formula, symmetry, functional, ε_inf, refraction index, birefringence magnitude, sub-bandgap reflectance, optical polarizability [Å³ per formula unit]
SrHf(AsO4)2, C2/m, DFT-HSE06, 2.94, 1.71, 0.017, 0.069, 16.7